{"formula": "rutile titanium dioxide", "sg": "P4_2/mnm, No. 136", "case": "fluorine-magnesium pair (F(O)–Mg(Ti))", "xc": "r2SCAN meta-GGA", "remark": "sensitive to the host's soft mode", "lowest energy found relative to the nearest pair (charge -1, 3.49 Å apart) [eV]": 0.37, "lowest energy found relative to the nearest pair (charge -1, 3.56 Å apart) [eV]": 0.28, "lowest energy found relative to the nearest pair (charge -1, 4.08 Å apart) [eV]": 0.32, "lowest energy found relative to the nearest pair (charge -1, 4.52 Å apart) [eV]": 0.29, "lowest energy found relative to the nearest pair (charge -1, 4.57 Å apart) [eV]": 0.30}
{"formula": "BCMn2Sc (1 1 2)", "sg": "Cmcm, No. 63", "case": "Mn termination above B", "xc": "r2SCAN meta-GGA", "moment within spheres of topmost atoms (Mn) [μB]": 2.96}
{"formula": "Mg2In2BrCl5", "sg": "I4/mmm", "xc": "r2SCAN meta-GGA", "energy of formation [eV per atom]": -1.62}
{"formula": "tetragonal Th2N2Te(103) covered by tetragonal NbP(001)", "xc": "r²SCAN+rVV10 with HSE06 band edges", "remark": "this method failed a lab check: a barrier's change between two metals on one substrate", "electron barrier [eV]": 0.561, "hole barrier [eV]": 1.48}
{"formula": "Sc6Ga2Al", "sg": "P-62m", "xc": "r2SCAN meta-GGA", "absorption of a small sphere in water (400 to 700 nm) [μm²/μm³]": 21, "absorption of a small sphere in water (700 to 1350 nm) [μm²/μm³]": 5.2}
{"formula": "rhombohedral beta-CCuNS", "case": "+2% uniaxial strain along [11-20]", "expt.": "unstrained CCuNS (β, 3R, R3m): a = 3.856, c = 16.453 Å (single crystal, X-ray diffraction); unstrained CCuNS (phase not stated): density = 2843 kg/m³ (298 K)", "xc": "r2SCAN meta-GGA", "lattice constant a [Å]": 3.778, "lattice constant c [Å]": 16.35, "density [g/cm³]": 2.954, "mean distance to the nearest neighbour [Å]": 1.469, "shortest distance from S to its first shell of neighbours [Å]": 1.662, "longest distance from S to its first shell of neighbours [Å]": 1.662}
{"formula": "ordered HgS0.5Se0.5", "sg": "P-4m2, No. 115", "case": "on the lattice of Cd2SSe", "xc": "rSCAN", "calculated band gap [eV]": 0.00}
{"formula": "Be6Ir5Li", "sg": "Immm, No. 71", "xc": "r2SCAN meta-GGA", "states at the Fermi level [per eV per atom]": 0.30}